At the r2SCAN meta-GGA level, the (0001) surface of Fe4CoGe2 (R-3m) shows an electron work function of 4.2 eV.

According to r2SCAN+U, a random alloy of V0.9Ti0.1O2 (Pnma) has a mixing enthalpy ΔH_mix of -19.0 meV atom⁻¹, a regular-solution coefficient of the mixing energy of -0.634 eV per shared site, a net spin moment ms of 0.30 μB/atom, a density of 4.23 g/cm³ and a (V − V_Vegard)/V_Vegard of 0.5 %.

According to r2SCAN meta-GGA, LaCo2Ga2B (P4/mmm) has an intensity reflection coefficient at 450 nm of 43 %, an intensity reflection coefficient at 550 nm of 46 %, an intensity reflection coefficient at 633 nm of 47 % and an intensity reflection coefficient at 650 nm of 47 %.

According to r2SCAN meta-GGA, Ti3Ru2 (P4/mmm) has a CIELAB lightness L* of 81, a color coordinate a* of 0.00, a b* of 0.00 and a C* of 0.00.

According to GGA-PBEsol, Ag2InAlTe2Se2 (P1) has a volume of 28 Å³/atom.

At the r2SCAN meta-GGA level, Sc4Co2NiGa (R-3m) shows a plasma frequency of 3.60 eV, an rms band velocity at the Fermi level of 4.58 ×10⁵ m/s, a resistivity–mean free path product (ρλ) of 19.3 ×10⁻¹⁶ Ω m², a lowest free-carrier plasma energy of 3.39 eV, a maximum plasma frequency of 3.70 eV and a ρλ along the most favorable axis of 17.6 ×10⁻¹⁶ Ω m².

At the r2SCAN+rVV10 level, RhV3S8 (C2) shows a Rh 4d contribution to N(EF) in states per eV per Rh atom of 0.006, a V 3d contribution to N(EF) in states per eV per V atom of 0.057 and a S 3p contribution to N(EF) in states per eV per S atom of 0.012.

At the r2SCAN meta-GGA level, LaPdZnGe2 (I-4m2) (+2% (110) biaxial strain) shows a lowest q = 0 optical phonon frequency ν_opt (minus sign if imaginary) of 29.56 cm⁻¹.

According to r2SCAN meta-GGA, the UPtGa5 (112) surface (P4/mmm) (top layer 2 Ga, then UPtGa) has an electron work function of 4.2 eV.

According to r2SCAN meta-GGA, YTh3P4 (Pm-3m) has a volume of 25 Å³/atom.

At the r2SCAN meta-GGA level, HfNiPdIn (F-43m) shows an abs. cross section per particle volume (small sphere in water, 400–700 nm) of 18 μm²/μm³ and an abs. cross section per particle volume (small sphere in water, 700–1350 nm) of 7.4 μm²/μm³.

According to PET-MAD-S 1.6 (machine-learned potential), Al5P2As3 (R3m) has an elastic modulus C44 of 37.39 GPa, a ν_VRH of 0.253, a Vickers hardness (empirical model) of 6.427 GPa, a polycrystalline longitudinal sound velocity of 6.354 km s⁻¹, a shear sound speed (polycrystalline) of 3.652 km s⁻¹ and a Debye temperature from elastic wave velocities of 431.4 K.